* film of TiGe2 (010) [Fddd] on CrSb (0001) [P6_3/mmc]: r²SCAN+rVV10 ideal work of separation (W_sep) 2.32 J/m^2, shortest interatomic distance across the interface 2.49 Å, ΔΦ (TiGe2 relative to CrSb) 1.22 eV
* film of LaBi (100) [Fm-3m] on GeAsSe (001) [Pnna]: r²SCAN+rVV10 (remark: this method failed a lab check: work of separation) ideal work of separation (W_sep) 0.421 J/m^2
* film of CdSnAs2 (101) [I-42d] on MgAl2C2 (0001) [P-3m1]: r²SCAN+rVV10 ideal work of separation (W_sep) 0.831 J/m^2, shortest interatomic distance across the interface 2.17 Å, interface dipole potential step ΔV 0.815 eV
* film of Bi2OS2 (001) [P4/nmm] on GaSe (0001) [P-6m2]: r²SCAN+rVV10 ideal work of separation (W_sep) 0.26 J/m^2, shortest interatomic distance across the interface 3.63 Å, interface dipole potential step ΔV 0.07 eV
* film of SnO (001) [P4/nmm] on La2Si2O7 (011) [P2_1/c]: r²SCAN+rVV10 ideal work of separation (W_sep) 0.32 J/m^2, shortest interatomic distance across the interface 3.19 Å, interface dipole potential step ΔV 0.98 eV
* film of InGaP2 (100) [P-4m2] [zincblende (110)] on AlF3 (10-14) [R-3c]: r²SCAN+rVV10 ideal work of separation (W_sep) 0.676 J/m^2, shortest interatomic distance across the interface 1.99 Å, interface dipole potential step ΔV -1.74 eV
* film of Zr (0001) [P6_3/mmc] on As2O5 (101) [P2_12_12_1]: r²SCAN+rVV10 (remark: this method failed a lab check: work of separation) ideal work of separation (W_sep) 7.00 J/m^2
* film of LaPb3 (110) [Pm-3m] on MoTe2 (001) [P2_1/m]: r²SCAN+rVV10 ideal work of separation (W_sep) 0.867 J/m^2, shortest interatomic distance across the interface 3.16 Å, ΔΦ (LaPb3 relative to MoTe2) -1.50 eV
* 2L-ScPSe4: r²SCAN+rVV10 (remark: this method failed a lab check: work of separation) work of adhesion (Wad) 0.249 J/m^2
* I4/mmm ZrH2(112) on Pnna GeAsSe(001), fit 2: r²SCAN+rVV10 (remark: this method failed a lab check: work of separation) ideal work of separation (W_sep) 1.08 J/m^2
* film of KPrS2 (0001) [R-3m] on MoS2 (0001) [R3m]: r²SCAN+rVV10 ideal work of separation (W_sep) 0.25 J/m^2, shortest interatomic distance across the interface 3.28 Å, interface dipole potential step ΔV -2.08 eV
* film of BaSe (100) [Fm-3m] on SrCN2 (01-12) [R-3m]: r²SCAN+rVV10 ideal work of separation (W_sep) 0.474 J/m^2, shortest interatomic distance across the interface 2.81 Å, interface dipole potential step ΔV 0.259 eV
* F-43m AlSb(110) on Cmce BaSiN2(010): r²SCAN+rVV10 ideal work of separation (W_sep) 0.366 J/m^2, shortest interatomic distance across the interface 3.59 Å, interface dipole potential step ΔV 2.26 eV
* film of Mg2Sn (110) [Fm-3m] on PbBi2S4 (001) [Pnma], lattice match 3: r²SCAN+rVV10 ideal work of separation (W_sep) 0.937 J/m^2, shortest interatomic distance across the interface 2.40 Å, interface dipole potential step ΔV -0.393 eV
* P63/mcm Zr5Al3C(10-10) on P21/m TaSe3(001): r²SCAN+rVV10 ideal work of separation (W_sep) 1.80 J/m^2, shortest interatomic distance across the interface 2.34 Å, ΔΦ (Zr5Al3C relative to TaSe3) -0.964 eV
* film of CuGaSe2 (101) [I-42d] on BN (0001) [P6_3/mmc]: r²SCAN+rVV10 ideal work of separation (W_sep) 0.238 J/m^2, shortest interatomic distance across the interface 3.23 Å, interface dipole potential step ΔV 0.135 eV
* R-3m GeSb2Te4(0001) on R-3m Bi2Te3(0001): r²SCAN+rVV10 ideal work of separation (W_sep) 0.33 J/m^2, shortest interatomic distance across the interface 3.88 Å
* C2/m CuAl(11-2) on F-43m CdSe(110): r²SCAN+rVV10 (remark: this method failed a lab check: work of separation) ideal work of separation (W_sep) 1.16 J/m^2
* Fm-3m HfN(100) on P63/mmc WSe2(0001): r²SCAN+rVV10 (remark: this method failed a lab check: work of separation) ideal work of separation (W_sep) 0.87 J/m^2
* film of RbPrSe2 (0001) [R-3m] on RbLaO2 (0001) [R-3m]: r²SCAN+rVV10 ideal work of separation (W_sep) 0.955 J/m^2, shortest interatomic distance across the interface 2.68 Å, interface dipole potential step ΔV 0.358 eV
* film of NdHg (111) [Pm-3m] on Co (0001) [P6_3/mmc]: r²SCAN+rVV10 ideal work of separation (W_sep) 2.75 J/m^2, shortest interatomic distance across the interface 2.62 Å, ΔΦ (NdHg relative to Co) -1.05 eV
* Fm-3m NbN(100) on Cmcm InI(010): r²SCAN+rVV10 (remark: this method failed a lab check: work of separation) ideal work of separation (W_sep) 0.62 J/m^2
* film of RhF3 (0001) [R-3c] on SnSe (100) [Pnma]: r²SCAN+rVV10 ideal work of separation (W_sep) 2.81 J/m^2, shortest interatomic distance across the interface 2.07 Å, interface dipole potential step ΔV 2.39 eV
* film of MoSi2 (001) [I4/mmm] on BaHfN2 (001) [P4/nmm]: r²SCAN+rVV10 (remark: this method failed a lab check: work of separation) ideal work of separation (W_sep) 0.740 J/m^2
* film of Tm (0001) [P6_3/mmc] on 4H SiC (0001)B, lattice match 2: r²SCAN+rVV10 (remark: this method failed a lab check: work of separation) ideal work of separation (W_sep) 4.95 J/m^2
* Pnma YCuS2(100) on Cmcm SnSe(111), fit 2: r²SCAN+rVV10 ideal work of separation (W_sep) 0.527 J/m^2, shortest interatomic distance across the interface 2.74 Å, interface dipole potential step ΔV 0.464 eV
* film of Si3Ge (112) [P-4m2] [diamond structure (110)] on CeO2 (110) [Fm-3m]: r²SCAN+rVV10 ideal work of separation (W_sep) 2.53 J/m^2, shortest interatomic distance across the interface 1.65 Å, interface dipole potential step ΔV 1.60 eV
* film of Pt (110) [Fm-3m] on SiGe (110) [F-43m], lattice match 2: r²SCAN+rVV10 (remark: this method failed a lab check: work of separation) ideal work of separation (W_sep) 4.29 J/m^2
* film of Sb (0001) on Ti-ended PbTiO3 (100) (tetragonal perovskite type): r²SCAN+rVV10 (remark: this method failed a lab check: a work of adhesion's change between two substrates) separation work 0.44 J/m^2, Wad (capped at 2γ_metal) 0.44 J/m^2, Young–Dupré contact angle 63 °
* film of PdSe2 (001) [Pbca] on Al2O3 (100) [C2/m]: r²SCAN+rVV10 ideal work of separation (W_sep) 0.44 J/m^2, shortest interatomic distance across the interface 2.90 Å, interface dipole potential step ΔV -0.19 eV
* Fd-3m Si(110) on P-4m2 AlInP2(112) [zincblende (110)], fit 2: r²SCAN+rVV10 ideal work of adhesion 2.46 J/m^2, shortest interatomic distance across the interface 2.29 Å, interfacial dipole shift 0.36 eV
* R3c ZnSnO3(11-20) on Fd-3m Si(110): r²SCAN+rVV10 ideal work of separation (W_sep) 3.17 J/m^2, shortest interatomic distance across the interface 1.67 Å, interface dipole potential step ΔV 0.362 eV